DFT results

| crystal | symmetry | functional | result |
|---|---|---|---|
| hexagonal La2O2S | P-3m1, trigonal | MACE-MPA-0 (machine-learned potential) | unit cell volume (Z = 1) 99.53 Å³ |
| Y2Si3N6 | C2/m, monoclinic | vdW-DF-C09 | unit cell volume (22 atoms) 274.1 Å³; volume per atom 12.46 Å³ |
| manganese platinum nickel antimonide (Mn3PtNi2Sb3) | P3m1, trigonal | SevenNet-0 (machine-learned potential) | unit cell volume (9 atoms) 164.9 Å³ |
| tantalum niobium nitride (Ta7Nb12N20) | P-6m2, hexagonal | r2SCAN | unit cell volume (Z = 1) 419.6 Å³ |
| cesium rubidium lithium sulfide (CsRbLi2S2) | P4mm, tetragonal | r2SCAN | unit cell volume 149.6 Å³; number of atoms in the cell 6 |
| CdIn2SiO6 | P-6m2 | r2SCAN | unit cell volume (Z = 1) 126.7 Å³ |
| FeRu4In5 intermetallic | P4/mmm, tetragonal | PBEsol | unit cell volume (10 atoms) 160.7 Å³ |
| Ni2Pd2Au intermetallic | I4/mmm, tetragonal | r2SCAN | unit cell volume (Z = 2) 137.7 Å³ |